Computed values

Within r2SCAN, TiMo4Al (C2/m, #12) is found to have a C44 of 70.1 GPa, a C55 of 77.6 GPa, a C66 of 75.9 GPa, a C15 of 7.3 GPa, a C25 of -1.6 GPa and a C35 of -19.1 GPa.

Ti5MoIn2 (I4/mmm) was studied in r2SCAN, where its C11 equals 215 GPa, its C12 equals 71.8 GPa, its C13 equals 92.3 GPa, its C33 equals 170 GPa, its C44 equals 58.1 GPa and its C66 equals 46.6 GPa.